BaZn2Al6 in P4/mmm; DFT-r2SCAN; E above hull 65 meV/atom; cohesive energy of the solid 3.07 eV/atom; DOS at the Fermi level 0.33 per eV per atom; band value of the electronic specific heat coefficient 7.11 mJ/(mol K²); mass density 4.00 g/cm³